Calculated properties

* rhombohedral Sc$_3$Hf$_5$P$_8$ (space group R-3m): r2SCAN closest Hf–P contact distance 2.62 Å, closest Sc–P contact distance 2.63 Å
* tetragonal Mg$_{14}$ZnIn (space group P4/mmm): r2SCAN closest Mg–Zn contact distance 3.06 Å, Mg–Mg nearest-neighbor distance 3.09 Å, closest Mg–In contact distance 3.11 Å
* monoclinic Sr$_6$NiRh (space group C2/m): r2SCAN+rVV10 closest Sr–Rh contact distance 2.93 Å, closest Sr–Ni contact distance 2.95 Å
* orthorhombic LaMgGa$_6$ (space group Pmm2): r2SCAN Ga–Ga nearest-neighbor distance 2.65 Å, closest Mg–Ga contact distance 2.85 Å, closest La–Ga contact distance 3.20 Å
* monoclinic CaAsS$_3$ (space group P2$_1$/c): r2SCAN closest As–S contact distance 2.15 Å, closest Ca–S contact distance 2.90 Å
* tetragonal CrRu$_3$Ga$_2$ (space group P4/mmm): r2SCAN closest Cr–Ru contact distance 2.58 Å, closest Ru–Ga contact distance 2.58 Å
* monoclinic La$_2$MnZrS$_6$ (space group P2$_1$/c): r2SCAN closest Mn–S contact distance 2.51 Å, closest Zr–S contact distance 2.54 Å, closest La–S contact distance 2.87 Å
* tetragonal La$_2$RuZn$_4$ (space group P4/nmm): r2SCAN Zn–Zn nearest-neighbor distance 2.47 Å, closest La–Ru contact distance 2.73 Å, closest La–Zn contact distance 3.13 Å
* monoclinic Ag$_4$CdSi$_2$S$_7$ (space group Cc): r2SCAN closest Si–S contact distance 2.09 Å, closest Ag–S contact distance 2.47 Å, closest Cd–S contact distance 2.53 Å
* orthorhombic MnSn$_2$S$_4$ (space group Cmmm): r2SCAN closest Mn–S contact distance 2.56 Å, closest Sn–S contact distance 2.64 Å
* triclinic C$_{16}$H$_{16}$BClFeO$_3$ (space group P-1): r2SCAN+rVV10 closest H–C contact distance 1.08 Å, closest C–O contact distance 1.15 Å, closest B–O contact distance 1.36 Å, C–C nearest-neighbor distance 1.39 Å, closest Fe–C contact distance 1.73 Å, closest B–Cl contact distance 1.82 Å
* monoclinic VCl$_2$F (space group C2/m): r2SCAN+U+rVV10 closest V–F contact distance 1.93 Å, closest V–Cl contact distance 2.35 Å
* rhombohedral Fe$_6$Pd$_{12}$Pt (space group R-3): r2SCAN closest Fe–Pd contact distance 2.63 Å, closest Pd–Pt contact distance 2.77 Å
* Cu3TiSe4 (space group P-43m): r2SCAN closest Ti–Se contact distance 2.41 Å, closest Cu–Se contact distance 2.43 Å
* orthorhombic Zr$_2$Cr$_3$Ru (space group Cmcm): r2SCAN Cr–Cr nearest-neighbor distance 2.43 Å, closest Cr–Ru contact distance 2.61 Å, closest Zr–Ru contact distance 2.84 Å
* orthorhombic perovskite CaCoO$_3$ (space group Pnma): r2SCAN+U closest Co–O contact distance 1.78 Å, closest Ca–O contact distance 2.28 Å
* orthorhombic YTe$_2$S (space group Cmcm): r2SCAN+rVV10 closest Y–S contact distance 2.69 Å, Te–Te nearest-neighbor distance 2.97 Å
* cubic SrY$_3$Fe (space group Pm-3m): r2SCAN closest Y–Fe contact distance 2.73 Å, closest Sr–Y contact distance 3.87 Å
* triclinic AgBr$_4$Cl (space group P-1): r2SCAN+rVV10 closest Br–Cl contact distance 2.32 Å, Br–Br nearest-neighbor distance 2.39 Å, closest Ag–Br contact distance 2.78 Å
* CuAu3Te2 (space group R-3m): r2SCAN+rVV10 closest Au–Te contact distance 2.59 Å, closest Cu–Te contact distance 2.67 Å
* monoclinic Ba$_4$O$_3$F$_2$ (space group C2/m): r2SCAN closest Ba–O contact distance 2.59 Å, closest Ba–F contact distance 2.67 Å
* ScCuIn5 (space group P4/mmm): r2SCAN closest Cu–In contact distance 2.74 Å, In–In nearest-neighbor distance 3.01 Å, closest Sc–In contact distance 3.15 Å
* monoclinic SrNpBr$_6$ (space group C2/m): r2SCAN+rVV10 closest Np–Br contact distance 2.75 Å, closest Sr–Br contact distance 3.02 Å
* Lu2S2BrCl (space group Pmm2): r2SCAN+rVV10 closest Lu–Cl contact distance 2.60 Å, closest Lu–S contact distance 2.65 Å, closest Lu–Br contact distance 2.74 Å
* tetragonal Sc$_2$CoPt (space group P4/mmm): r2SCAN closest Sc–Co contact distance 2.80 Å, closest Sc–Pt contact distance 2.80 Å
* orthorhombic Ti$_2$Pd$_6$Cu (space group Fmmm): r2SCAN closest Ti–Pd contact distance 2.52 Å, closest Pd–Cu contact distance 2.62 Å
* tetragonal TaZn$_2$In (space group P4/mmm): r2SCAN closest Ta–Zn contact distance 2.85 Å, closest Zn–In contact distance 2.85 Å
* orthorhombic Tb$_2$Co$_3$Si$_5$ (space group Ibam): r2SCAN closest Co–Si contact distance 2.26 Å, closest Tb–Si contact distance 2.83 Å
* CsCeSeS (space group P-6m2): r2SCAN+rVV10 closest Ce–S contact distance 2.90 Å, closest Ce–Se contact distance 2.99 Å, closest Cs–S contact distance 3.53 Å, closest Cs–Se contact distance 3.58 Å
* monoclinic Rb2Pd2US4 (space group #12): r2SCAN closest Pd–S contact distance 2.39 Å, closest U–S contact distance 2.64 Å, closest Rb–S contact distance 3.36 Å
* orthorhombic Sc$_3$Zn$_9$Ga$_2$ (space group Immm): r2SCAN Zn–Zn nearest-neighbor distance 2.41 Å, closest Zn–Ga contact distance 2.51 Å, closest Sc–Zn contact distance 2.91 Å
* tetragonal Y$_4$CuAl$_3$ (space group P4/mmm): r2SCAN closest Y–Cu contact distance 3.00 Å, closest Y–Al contact distance 3.12 Å